First-principles data

| Compound | Symmetry | Case | Functional | Remark | Result |
|---|---|---|---|---|---|
| double perovskite NaCa2IO6 | - | - | r2SCAN | - | absolute value of the nuclear quadrupole coupling constant of calcium 2.59 MHz; highest NQR transition frequency for Ca 0.516 MHz; electric field gradient (EFG) Vzz at iodine nuclei 0.70 ×10²¹ V/m²; (Vxx − Vyy)/Vzz at the I site 0.62; absolute value of the nuclear quadrupole coupling constant of iodine 11.7 MHz; highest NQR transition frequency for I 3.29 MHz |
| tetragonal Ba2Pd3Ga4Sn intermetallic | P-4m2 | - | r2SCAN | - | 400–700 nm absorption cross section per volume of a sphere in water in the small-particle limit 23 μm²/μm³; 700–1350 nm absorption cross section per volume of a sphere in water in the small-particle limit 5.4 μm²/μm³ |
| monoclinic BaRhBi intermetallic | C2/m | - | r2SCAN+rVV10 | - | bulk modulus 43 GPa |
| phi-AgIn2 | - | uniaxial strain ε = +1% along [110] | r2SCAN | - | density of electronic states g(E) within roughly 0.2 eV on either side of the Fermi level 0.381 states/eV per atom |
| hexagonal CrAl2 intermetallic | P6/mmm | - | LDA | doubtful | avg. Fermi velocity vF 2.314 10⁵ m/s |
| orthorhombic GaAlNAs | P222_1 | biaxially strained by -1% in the (010) plane | AM05 | doubtful: the average over energy may be far from the value at the Fermi level itself, and can even change the other way | density of electronic states g(E) within roughly 0.2 eV on either side of the Fermi level 0.174 states/eV per atom |
| Na2O-K2O-BaO-Al2O3-P2O5 glass (molar ratio 12.1:13.5:15.9:4.3:54.2) | - | - | r2SCAN+rVV10 | a learned potential made the glass; this method failed its lab check; its conductivities tend to be low | thermal conductivity at 100 K from Allen-Feldman theory 0.295 W/(m K); thermal conductivity at 150 K from Allen-Feldman theory 0.353 W/(m K); thermal conductivity at 200 K from Allen-Feldman theory 0.392 W/(m K); thermal conductivity at 250 K from Allen-Feldman theory 0.421 W/(m K); thermal conductivity at 400 K from Allen-Feldman theory 0.476 W/(m K); thermal conductivity at 500 K from Allen-Feldman theory 0.497 W/(m K) |
| trigonal Ba3Te2S | P-3m1 | at T = 300 K | r2SCAN+rVV10 | - | a-axis lattice thermal conductivity 3.1 W/(m K); b-axis lattice thermal conductivity 3.1 W/(m K); κL along c 3.8 W/(m K) |
| tetragonal V5PdPt4 intermetallic | P4/mmm | - | r2SCAN | - | elastic tensor component C11 449 GPa; elastic tensor component C12 25.4 GPa; elastic tensor component C13 141 GPa; elastic tensor component C33 379 GPa; elastic tensor component C44 151 GPa; elastic tensor component C66 56.2 GPa |
| Ca2MgIr2In3 | Cm | - | r2SCAN | - | imaginary part of the interband dielectric function at 3 eV 12; imaginary part of the interband dielectric function at 5 eV 4.8 |
| rhombohedral LiSr4CeCd4P7 | R3m | - | r2SCAN | - | crystal density 4.67 g/cm^3; energy relative to the most stable decomposition products 33 meV per atom; cohesive energy (E_coh) 3.38 eV per atom |
| tetragonal MgAl2SiN4 | I-42m | nitrogen vacancy | DD-RSH-CAM | - | transition level ε(3+/2+) measured from the VBM 1.29 eV; transition level ε(3+/2+) measured down from the CBM 4.21 eV; transition level ε(2+/+) measured from the VBM 1.60 eV; transition level ε(2+/+) measured down from the CBM 3.89 eV; transition level ε(+/0) measured from the VBM 4.60 eV; transition level ε(+/0) measured down from the CBM 0.90 eV |
| CaRh4O8 | R-3m | - | r2SCAN | - | elastic tensor component C11 301 GPa; elastic tensor component C12 98.9 GPa; elastic tensor component C13 41.2 GPa; elastic tensor component C33 79.5 GPa; elastic tensor component C44 28.8 GPa; elastic tensor component C14 -8.9 GPa |
| tetragonal NbIrCo2 intermetallic | P4/mmm | - | N12 | - | formation enthalpy -0.36 eV per atom |
| Nb3AgHg | Fmm2 | - | PET-MAD-S 1.6 (machine-learned potential) | - | cell volume per atom 18.4 Å3/atom |
| triclinic C9H9BrN2O4 | P-1 | - | r2SCAN+rVV10 | - | cell volume per atom 10.3 Å3/atom |